Computed values

r²SCAN+SOC run on LiBaAs (space group P-6m2, No. 187), positive charge carriers (holes) (remark: The undoped crystal's own electrons and holes change the coefficient by 10 μV/K or more up to 10¹⁸ per cm³ at 900 K, and the second set's often at heavier doping and lower temperature too. Those values hang on the gap, and on giving electrons and holes the same relaxation time. r2SCAN usually makes a gap too narrow. HSE06 gives these bands a gap of 1.20 eV) finished: S (900 K, doping 1e+18 cm⁻³) = 590 μV K⁻¹, S (900 K, doping 1e+19 cm⁻³) = 437 μV K⁻¹, S (900 K, doping 1e+20 cm⁻³) = 253 μV K⁻¹, S (900 K, doping 1e+21 cm⁻³) = 122 μV K⁻¹
DFT (r2SCAN) run on Al2SnS4 (space group Cccm) finished: effective mass of holes in the b direction = 0.37 m_e, effective hole mass along the crystallographic c axis = 0.44 m_e, m*_h,a = 1.2 m_e
DFT (r2SCAN) run on YAg2In (space group Fm-3m) finished: density of electronic states at ε_F = 0.34 per eV per atom
DFT (r2SCAN) run on Zr3Ni4Si2 (space group P-62m, No. 189) finished: absorption cross section per unit volume of a small sphere in water from 400 to 700 nm = 13 μm²/μm³, absorption cross section per unit volume of a small sphere in water from 700 to 1350 nm = 4.3 μm²/μm³
r²SCAN+SOC run on Zr5WC3 (space group P3m1, No. 156) finished: V/N = 16.4 Å^3/atom
SevenNet-l3i5 (machine-learned potential) run on MnFe5Ni4 (space group P4mm, No. 99) finished: V/N = 11.6 Å^3/atom
CHGNet 0.3.0 (machine-learned potential) run on NaAgAl2S4 (space group I-4, No. 82) finished: lowest zone-centre optic mode frequency (negative when imaginary) = 45.20 1/cm
r²SCAN+U run on Li2AgUBr8 (space group P-1) finished: U spin moment magnitude (with SOC) = 1.15 μB